Calculated properties

With r2SCAN, we obtain for tetragonal In₅PdCa (space group No. 123) a Ca-site V_zz of 0.28 ×10²¹ V/m², an electric field gradient asymmetry η at the calcium nucleus of 0.00, a size of the Ca NMR quadrupolar coupling C_Q of 0.274 MHz, a highest Ca NQR frequency of 0.059 MHz, a Pd-site V_zz of -0.35 ×10²¹ V/m² and an electric field gradient asymmetry η at the palladium nucleus of 0.00.
With PBEsol on HSE06 bands + spin-orbit coupling, we obtain for holes in 2H-tin disulfide a m*_DOS (all valleys, 300 K) of 6.8 m_e, a band-edge effective density of states at T = 300 K of 44 ×10¹⁹ per cm³, a S (model, 1e18 cm⁻³, 300 K) of 660 μV K⁻¹, a modelled peak thermoelectric power factor at 300 K of 8.6 μW/(cm K²), an electronic part of the relative permittivity (ε_el) of 6.70 and a low-frequency dielectric constant ε(0) of 13.7.
With HSE06+D3, we obtain for VNaSi₂O₆ pyroxene a computed band gap of 3.36 eV.
Calculations on orthorhombic AlLi₄BO₂N₂ (space group No. 59) with r2SCAN yield a density of 2.02 g/cc, a ΔE vs. competing phases of 50 meV per atom and an atomisation energy per atom of 4.88 eV atom⁻¹.
Calculations on YGeTe4 (space group Cmc21) with r²SCAN+rVV10 yield a N_4d(E_F) of Y in states/(eV·Y atom) of 0.20, a N_4s(E_F) of Ge in states/(eV·Ge atom) of 0.079, a N_4p(E_F) of Ge in states/(eV·Ge atom) of 0.14, a N_5s(E_F) of Te in states/(eV·Te atom) of 0.004 and a N_5p(E_F) of Te in states/(eV·Te atom) of 0.36.
With r2SCAN, we obtain for monoclinic AlPd₂Mg₂ (space group No. 15) a real relative permittivity (n² − k²) at 633 nm of -12 and an ε″(633 nm) of 17.
With r²SCAN+rVV10, we obtain for hexagonal HgPm₄S₂ (space group No. 194) a formation energy per atom of -1.42 eV atom⁻¹.
With r²SCAN+rVV10, we obtain for cubic GaN(111)A/hexagonal InGaO₃(0001), lattice match 2 a work of separation per unit area of 2.63 J/m², a shortest nearest-neighbor distance across the interface of 1.78 angstrom and an interface dipole potential step ΔV of -0.238 eV.
Calculations on Mg_Sc in tetragonal Sc₂Sr₃O₆ (space group No. 139) with r²SCAN with HSE06 band edges yield a ZPL of the conduction-band-to-defect transition (initial charge state 0) of 3.34 eV, a relaxation energy for electron capture in charge state 0 of 1.02 eV, a mean phonon energy ħω for electron capture at q = 0 of 57 meV, a lower limit on the Huang–Rhys factor for electron capture by a center of charge 0 of 17.9, a classical electron capture barrier ΔE_b (initial charge 0) of 1.33 eV and a PL peak position for radiative electron capture by the 0 charge state of 2.33 eV.
With r2SCAN, we obtain for the (100) facet of cubic Laves phase Mg₂Th (terminated by 2 Mg, with Th beneath) a work function of 3.54 eV.
Calculations on Li6Ca14P6SI14 (space group P-3) with r2SCAN yield a formation energy per atom of -1.62 eV atom⁻¹.
Calculations on orthorhombic Sn₂GePb₅ (space group No. 35) (+3% (001) biaxial strain, out-of-plane dimension fixed) with PET-OMAD-S (machine-learned potential) yield a min. optical phonon freq. at Γ (imag. as negative) of 13.59 cm⁻¹.
With r²SCAN+rVV10, we obtain for KAsP2S6 (space group P21) a ⟨V_Bader⟩(K) of 20.8 Å^3, a ⟨V_Bader⟩(As) of 18.7 Å^3, a ⟨V_Bader⟩(P) of 10.9 Å^3 and a ⟨V_Bader⟩(S) of 30.2 Å^3.
With r2SCAN, we obtain for monoclinic Cu₃SiSe₂S₂ (space group No. 5) an absorptive part of the interband relative permittivity at 0.5 eV of 19, an absorptive part of the interband relative permittivity at 0.75 eV of 7.2, an absorptive part of the interband relative permittivity at 1 eV of 3.5, an absorptive part of the interband relative permittivity at 1.25 eV of 1.4, an absorptive part of the interband relative permittivity at 1.5 eV of 1.1 and an absorptive part of the interband relative permittivity at 2 eV of 0.42.
With WC, we obtain for orthorhombic PtCo (space group No. 51) (remark: not the ground state; doubtful: it includes the strain energy of another functional's geometry) a formation energy per atom of -0.02 eV atom⁻¹. In experiments on PtCo (P4/mmm), the formation enthalpy is -26.8 kJ/mol (ordered).
With r2SCAN, we obtain for rhombohedral AgCu₂Ba (space group No. 166) an average Bader charge of Ba of 1.21 e, an average Bader charge of Cu of -0.34 e and an average Bader charge of Ag of -0.52 e.